Calculated properties

crystal	space group	system	lab value	functional	result
orthorhombic YAgSeS	Cmm2	-	-	r2SCAN	vibrational entropy (50 K) 24.8 J/(mol K); vibrational entropy (100 K) 62.8 J/(mol K); vibrational entropy (200 K) 119.6 J/(mol K); vibrational entropy (298 K) 156.4 J/(mol K); vibrational entropy (600 K) 224.4 J/(mol K); vibrational entropy (1000 K) 275.2 J/(mol K)
Pt2NiSi2	P3m1	-	-	PBEsol+DMFT	electronic heat capacity coefficient γ 8.050 mJ/(mol K²)
cubic Ca<sub>2</sub>Ni<sub>21</sub>B<sub>6</sub>	Fm-3m	-	-	r2SCAN	energy above hull 40 meV/atom; cohesive energy 5.01 eV/atom; states at Fermi level 0.60 per eV per atom; unenhanced Sommerfeld coefficient 40.9 mJ/(mol K²); density 7.77 g/cm³
monoclinic NaCoNbS<sub>3</sub>	P2<sub>1</sub>/m	-	-	r2SCAN	energy above hull 31 meV/atom; cohesive energy 4.61 eV/atom; states at Fermi level 0.14 per eV per atom; unenhanced Sommerfeld coefficient 1.92 mJ/(mol K²); density 4.06 g/cm³
orthorhombic Y<sub>2</sub>ZrCo<sub>2</sub> (1 0 0) surface	Immm	3.8 Å thick	-	PBEsol+DMFT	electronic heat capacity coefficient γ 8.005 mJ/(mol K²)
monoclinic In<sub>6</sub>Te<sub>7</sub>	P2<sub>1</sub>/m	-	-	r2SCAN+rVV10	energy above hull 55 meV/atom; cohesive energy 2.95 eV/atom; states at Fermi level 0.04 per eV per atom; unenhanced Sommerfeld coefficient 1.2 mJ/(mol K²); density 6.48 g/cm³; formation energy with spin-orbit coupling -0.374 eV/atom
tetragonal Hf<sub>2</sub>MnAu	P4/mmm	-	-	PBEsol+DMFT	electronic heat capacity coefficient γ 7.264 mJ/(mol K²)
NaPd3Hg4Tl	P6/mmm	element: Na	-	a learned potential, harmonic, at constant volume, without any electrons' part, on a structure that the potential relaxed and DFT didn't	harmonic heat capacity at 298 K by a learned potential 219.6 J/(mol K)
W2VSnS8	P3m1	-	-	PBEsol+DMFT	electronic heat capacity coefficient γ 23.34 mJ/(mol K²)
orthorhombic ZrGaH	Pnma	-	-	r2SCAN	energy above hull 4 meV/atom; cohesive energy 4.26 eV/atom; states at Fermi level 0.14 per eV per atom; unenhanced Sommerfeld coefficient 1.02 mJ/(mol K²); density 6.92 g/cm³
tetragonal Pb<sub>2</sub>NbO<sub>4</sub>	I4/mmm	-	-	PBEsol+DMFT	electronic heat capacity coefficient γ 9.149 mJ/(mol K²)
tetragonal Hf<sub>3</sub>FeRh<sub>2</sub>	P4/mmm	+2.4% equibiaxial strain in (001)	-	PBEsol+DMFT	electronic heat capacity coefficient γ 20.988 mJ/(mol K²)
tetragonal Rb<sub>2</sub>ZnGeSe<sub>4</sub>	I-42m	-	-	r2SCAN+rVV10	vibrational entropy (50 K) 52.8 J/(mol K); vibrational entropy (100 K) 135.2 J/(mol K); vibrational entropy (200 K) 251.2 J/(mol K); vibrational entropy (298 K) 326.4 J/(mol K); vibrational entropy (600 K) 462.4 J/(mol K); vibrational entropy (1000 K) 564.0 J/(mol K)
orthorhombic Ac<sub>2</sub>Ag<sub>2</sub>In	Cmmm	-	-	r2SCAN	energy above hull 15 meV/atom; cohesive energy 3.46 eV/atom; states at Fermi level 0.59 per eV per atom; unenhanced Sommerfeld coefficient 7.00 mJ/(mol K²); density 8.79 g/cm³; formation energy with spin-orbit coupling -0.424 eV/atom
Zn3GaO4	I-42m	-	-	r2SCAN	energy above hull 132 meV/atom; cohesive energy 3.89 eV/atom; states at Fermi level 0.10 per eV per atom; unenhanced Sommerfeld coefficient 1.84 mJ/(mol K²); density 5.65 g/cm³
tetragonal NbPt<sub>3</sub>	P4/mmm	cell parameters taken from MoPt<sub>3</sub>	-	PBEsol+DMFT	electronic heat capacity coefficient γ 7.388 mJ/(mol K²)
tetragonal CoGe<sub>2</sub>	I4/mcm	-	-	PBEsol+DMFT	electronic heat capacity coefficient γ 3.975 mJ/(mol K²)
orthorhombic BaP<sub>4</sub>Te<sub>2</sub>	Pnma	-	-	r2SCAN+rVV10	vibrational entropy (50 K) 39.2 J/(mol K); vibrational entropy (100 K) 94.5 J/(mol K); vibrational entropy (200 K) 177.8 J/(mol K); vibrational entropy (298 K) 237.3 J/(mol K); vibrational entropy (600 K) 351.4 J/(mol K); vibrational entropy (1000 K) 438.9 J/(mol K)
Ca2Pd2In	C2/c	-	-	r2SCAN	vibrational entropy (50 K) 26.5 J/(mol K); vibrational entropy (100 K) 77.5 J/(mol K); vibrational entropy (200 K) 151.5 J/(mol K); vibrational entropy (298 K) 199.0 J/(mol K); vibrational entropy (600 K) 284.5 J/(mol K); vibrational entropy (1000 K) 348.0 J/(mol K)
monoclinic Nd<sub>4</sub>Rh<sub>4</sub>Ge<sub>3</sub>	C2/c	-	-	r2SCAN	energy above hull 0.0 meV/atom; states at Fermi level 0.43 per eV per atom; unenhanced Sommerfeld coefficient 11.1 mJ/(mol K²); density 8.85 g/cm³
orthorhombic Sc<sub>3</sub>In	Pmmn	-	Sc3In (hexagonal, P63/mmc): density = 4.38 g/cm³	r2SCAN	energy above hull 36 meV/atom; cohesive energy 3.97 eV/atom; states at Fermi level 0.66 per eV per atom; unenhanced Sommerfeld coefficient 6.20 mJ/(mol K²); density 4.47 g/cm³
triclinic InSn<sub>5</sub>	P-1	-	-	r2SCAN	energy above hull 104 meV/atom; cohesive energy 3.01 eV/atom; states at Fermi level 0.44 per eV per atom; unenhanced Sommerfeld coefficient 6.24 mJ/(mol K²); density 7.18 g/cm³; formation energy with spin-orbit coupling 0.105 eV/atom
tetragonal Ti<sub>5</sub>Al<sub>11</sub>	P4mm	-	-	r2SCAN	energy above hull 17 meV/atom; cohesive energy 4.38 eV/atom; states at Fermi level 0.39 per eV per atom; unenhanced Sommerfeld coefficient 14.6 mJ/(mol K²); density 3.55 g/cm³
Pt2Pd3	I4/mmm	+1% biaxial strain in the (110) plane	-	PBEsol+DMFT	electronic heat capacity coefficient γ 22.675 mJ/(mol K²)